First-principles data

* LaIrPd [Imma, orthorhombic], +1.5% biaxial strain parallel to (001): DFT-r2SCAN d_max from La to its first coordination shell 3.413 angstrom, ε_⊥ (normal to the (001) plane) -2.035 %